Computed values

compound  space group  case  experimental value  functional  result
AlB2-type ScB2  P6/mmm  -  linear thermal expansion coefficient 7.1 10⁻⁶/K (293 to 873 K, average over directions)  PET-OMAD-S (machine-learned potential)  mean linear thermal expansivity at 300 K 5.330 ×10⁻⁶ K⁻¹; overall Grueneisen parameter (T = 300 K) 1.015; Cp at 300 K 49.38 J/(mol K); entropy at 298.15 K 34.62 J/(mol K)
Hf6IrAl2  No. 189  -  -  PET-MAD, quasi-harmonic to first order, at constant pressure, on a structure that the potential relaxed and DFT didn't  constant-pressure heat capacity at 300 K from a machine-learning potential 215.1 J/(mol K)
Sn3Ge5  No. 215  -  -  PET-OMAD-S (machine-learned potential)  Cp at 300 K 189.68 J/(mol K); entropy at 298.15 K 308.80 J/(mol K)
RhTe  P63/mmc  -  -  GGA-PBEsol  lowest ω_opt(Γ) (< 0 if imaginary) 80.21 cm-1; mean linear thermal expansivity at 300 K 11.21 ×10⁻⁶ K⁻¹; CTE perpendicular to c at 300 K 14.45 ×10⁻⁶ K⁻¹; linear thermal expansion coefficient parallel to the c axis at 300 K 4.715 ×10⁻⁶ K⁻¹; overall Grueneisen parameter (T = 300 K) 2.340; Cp at 300 K 50.32 J/(mol K)
Ta3NbC4  P4/mmm  -  -  GGA-PBEsol  lowest ω_opt(Γ) (< 0 if imaginary) 116.0 cm-1; mean linear thermal expansivity at 300 K 5.198 ×10⁻⁶ K⁻¹; CTE perpendicular to c at 300 K 5.731 ×10⁻⁶ K⁻¹; linear thermal expansion coefficient parallel to the c axis at 300 K 4.132 ×10⁻⁶ K⁻¹; overall Grueneisen parameter (T = 300 K) 1.901; Cp at 300 K 148.64 J/(mol K)
Ba2PbBrCl5  Cm  -  -  a learned potential, harmonic, at constant volume, on a structure that the potential relaxed and DFT didn't  constant-volume heat capacity CV at 298 K (MLIP, harmonic approximation) 217.8 J/(mol K)
zinc-blende CdSe  F-43m  -  CdSe (P63mc): linear thermal expansion coefficient 3.8 10⁻⁶/K (300 K), heat capacity 48.46 J/(mol K); CdSe (wurtzite (α), P63mc): standard entropy 86.5 J/(mol K) (298.15 K)  PET-OMAD-S (machine-learned potential)  mean linear thermal expansivity at 300 K 2.975 ×10⁻⁶ K⁻¹; overall Grueneisen parameter (T = 300 K) 0.323; Cp at 300 K 48.20 J/(mol K); entropy at 298.15 K 86.66 J/(mol K)
defect chalcopyrite zinc gallium telluride (ZnGa2Te4)  No. 82  -  ZnGa2Te4 (phase not stated): heat capacity 174.8 J/(mol K) (300 K, smoothed values)  PET-OMAD-S (machine-learned potential)  mean linear thermal expansivity at 300 K 10.32 ×10⁻⁶ K⁻¹; overall Grueneisen parameter (T = 300 K) 0.751; Cp at 300 K 169.54 J/(mol K); entropy at 298.15 K 296.87 J/(mol K)
ZnCd3Se4  No. 215  -  -  GGA-PBEsol  mean linear thermal expansivity at 300 K 5.031 ×10⁻⁶ K⁻¹; overall Grueneisen parameter (T = 300 K) 0.560; Cp at 300 K 192.24 J/(mol K); entropy at 298.15 K 330.96 J/(mol K)
gallium borate (GaBO3)  No. 167  -  -  PET-OMAD, quasi-harmonic to first order, at constant pressure (on a structure that the potential relaxed and DFT didn't)  constant-pressure heat capacity at 300 K from a machine-learning potential 80.0 J/(mol K)
AuInO2  P63/mmc  -  -  GGA-PBEsol  lowest ω_opt(Γ) (< 0 if imaginary) 35.70 cm-1; mean linear thermal expansivity at 300 K 6.281 ×10⁻⁶ K⁻¹; CTE perpendicular to c at 300 K 7.007 ×10⁻⁶ K⁻¹; linear thermal expansion coefficient parallel to the c axis at 300 K 4.829 ×10⁻⁶ K⁻¹; overall Grueneisen parameter (T = 300 K) 1.022; Cp at 300 K 82.64 J/(mol K)
Pb3CdS4  No. 166  -  -  GGA-PBEsol  lowest ω_opt(Γ) (< 0 if imaginary) 41.65 cm-1; mean linear thermal expansivity at 300 K 18.42 ×10⁻⁶ K⁻¹; overall Grueneisen parameter (T = 300 K) 2.187; Cp at 300 K 199.68 J/(mol K); entropy at 298.15 K 342.88 J/(mol K)
TlPb2ScS4  No. 65  -  -  PBEsol, harmonic  PBEsol first phonon gap edge ratio (upper/lower, 1 if gapless) 1; zero-point vibrational energy calculated with PBEsol 25.9 meV/atom; vibrational entropy at 298 K (PBEsol) 324.8 J/(mol K); harmonic Cv(298 K) from PBEsol 190.4 J/(mol K)
PtSnSe  No. 31  element: Sn  -  a learned potential, harmonic, on a structure that the potential relaxed and DFT didn't  MLIP ratio of the top to the bottom of the first phonon gap (1 if gapless) 1; ZPE (MLIP) 29.2 meV/atom; MLIP vibrational entropy S_vib at 298 K 103.8 J/(mol K); MLIP-predicted mean tin phonon frequency 155 cm-1; single-axis rms vibrational amplitude of tin at 298 K with a machine learning interatomic potential 0.072 angstrom
Li4HgP2  R3m  -  -  a learned potential, quasi-harmonic to first order, at constant pressure, on a structure that the potential relaxed and DFT didn't  constant-pressure heat capacity at 300 K from a machine-learning potential 158.2 J/(mol K)
Ca3MgSiO6  No. 167  element: Ca  -  a learned potential, harmonic, on a structure that the potential relaxed and DFT didn't  MLIP ratio of the top to the bottom of the first phonon gap (1 if gapless) 1; ZPE (MLIP) 73.1 meV/atom; MLIP vibrational entropy S_vib at 298 K 170 J/(mol K); MLIP-predicted mean calcium phonon frequency 245 cm-1; single-axis rms vibrational amplitude of calcium at 298 K with a machine learning interatomic potential 0.068 angstrom
ZrOsSn  No. 189  element: Sn  -  a learned potential, harmonic, on a structure that the potential relaxed and DFT didn't  MLIP ratio of the top to the bottom of the first phonon gap (1 if gapless) 1; ZPE (MLIP) 27.9 meV/atom; MLIP vibrational entropy S_vib at 298 K 105.3 J/(mol K); MLIP-predicted mean tin phonon frequency 159 cm-1; single-axis rms vibrational amplitude of tin at 298 K with a machine learning interatomic potential 0.063 angstrom
Pd2CuH2  No. 139  element: Pd  -  a learned potential, harmonic, on a structure that the potential relaxed and DFT didn't  MLIP ratio of the top to the bottom of the first phonon gap (1 if gapless) 1.6; ZPE (MLIP) 57.5 meV/atom; MLIP vibrational entropy S_vib at 298 K 124.5 J/(mol K); MLIP-predicted mean palladium phonon frequency 137 cm-1; single-axis rms vibrational amplitude of palladium at 298 K with a machine learning interatomic potential 0.081 angstrom
LiRuIn2  Fm-3m  -  -  GGA-PBEsol  lowest ω_opt(Γ) (< 0 if imaginary) 147.6 cm-1; mean linear thermal expansivity at 300 K 13.34 ×10⁻⁶ K⁻¹; overall Grueneisen parameter (T = 300 K) 1.868; Cp at 300 K 95.80 J/(mol K); entropy at 298.15 K 137.00 J/(mol K)
Y3Mg2Tl  No. 164  -  -  PET-OMAD-S (machine-learned potential)  mean linear thermal expansivity at 300 K 15.59 ×10⁻⁶ K⁻¹; overall Grueneisen parameter (T = 300 K) 1.431; Cp at 300 K 146.82 J/(mol K); entropy at 298.15 K 246.06 J/(mol K)
Cs2SnGeBr6  P21/m  -  -  a learned potential, harmonic, on a structure that the potential relaxed and DFT didn't  MLIP ratio of the top to the bottom of the first phonon gap (1 if gapless) 1.07; ZPE (MLIP) 15.7 meV/atom; MLIP vibrational entropy S_vib at 298 K 530 J/(mol K)
KCo2Se2  No. 139  double counting: fixed, kelvin: 600  -  PBEsol+DMFT at 600 K with a fixed double counting  electronic heat capacity coefficient by DMFT 83.0 mJ/(mol K²)
LiZr2TcIn2  No. 123  -  -  a learned potential, harmonic, at constant volume, on a structure that the potential relaxed and DFT didn't  constant-volume heat capacity CV at 298 K (MLIP, harmonic approximation) 140.4 J/(mol K)
wurtzite ZnS  P63mc  started as wurtzite  ZnS (cubic, F-43m): standard entropy 57.7 J/(mol K) (298 K)  PET-OMAD-S (machine-learned potential)  entropy at 298.15 K 58.72 J/(mol K)
MgZr  No. 221  -  -  a learned potential, harmonic, on a structure that the potential relaxed and DFT didn't  MLIP ratio of the top to the bottom of the first phonon gap (1 if gapless) 1.59; ZPE (MLIP) 34.5 meV/atom; MLIP vibrational entropy S_vib at 298 K 63.4 J/(mol K)
zinc-blende germanium carbide (GeC)  No. 216  -  -  PET-OMAD-S (machine-learned potential)  mean linear thermal expansivity at 300 K 3.664 ×10⁻⁶ K⁻¹; overall Grueneisen parameter (T = 300 K) 0.843; Cp at 300 K 33.28 J/(mol K); entropy at 298.15 K 29.28 J/(mol K)
AlB2-type vanadium diboride (VB2)  -  -  linear thermal expansion coefficient 7.6 10⁻⁶/K, heat capacity 48.6 J/(mol K) (hexagonal), standard entropy 30.12 J/(mol K) (298.15 K)  PET-OMAD-S (machine-learned potential)  mean linear thermal expansivity at 300 K 5.233 ×10⁻⁶ K⁻¹; overall Grueneisen parameter (T = 300 K) 1.345; Cp at 300 K 45.51 J/(mol K); entropy at 298.15 K 31.98 J/(mol K)
CaPt4Ge12  No. 204  -  -  PBEsol, quasi-harmonic to first order, at constant pressure, with the electrons' part, if any  isobaric heat capacity Cp at 300 K (PBEsol) 416 J/(mol K)
Yb2InSn2  No. 100  -  -  a learned potential, quasi-harmonic to first order, at constant pressure, on a structure that the potential relaxed and DFT didn't  constant-pressure heat capacity at 300 K from a machine-learning potential 125.5 J/(mol K)
YIr2P2  No. 164  -  -  PBEsol, quasi-harmonic to first order, at constant pressure, with the electrons' part, if any  isobaric heat capacity Cp at 300 K (PBEsol) 115.0 J/(mol K)
MgZn3Se4  No. 215  -  -  PET-OMAD-S (machine-learned potential)  mean linear thermal expansivity at 300 K 6.436 ×10⁻⁶ K⁻¹; overall Grueneisen parameter (T = 300 K) 0.662; Cp at 300 K 188.64 J/(mol K); entropy at 298.15 K 286.08 J/(mol K)
TiTaH4  No. 123  element: H  -  PBEsol, harmonic  PBEsol first phonon gap edge ratio (upper/lower, 1 if gapless) 3.71; zero-point vibrational energy calculated with PBEsol 171.1 meV/atom; vibrational entropy at 298 K (PBEsol) 67.8 J/(mol K); phonon band centre of the H sublattice (DFT-PBEsol) 1289 cm-1; hydrogen mean force constant ⟨F⟩ calculated with PBEsol 99 N/m; PBEsol rms displacement of H along one axis at 0 K 0.1164 angstrom